Simulation summary

| Formula | Symmetry | Functional | Result |
|---|---|---|---|
| Au2 Pb1 Sr2 | Cmmm | r2SCAN | mean Bader charge (Sr) 1.39 e; mean Bader charge (Au) -0.95 e; mean Bader charge (Pb) -0.88 e |
| O9 Ra3 Y4 | R32 | r2SCAN | mean Bader charge (Ra) 1.56 e; mean Bader charge (Y) 2.16 e; mean Bader charge (O) -1.48 e |
| CdTe | P6422 | r²SCAN+rVV10 | mean Bader charge (Cd) 0.62 e; mean Bader charge (Te) -0.62 e |
| As3 Ca1 Ni4 | P4/mmm | r2SCAN | mean Bader charge (Ca) 1.41 e; mean Bader charge (Ni) 0.05 e; mean Bader charge (As) -0.54 e |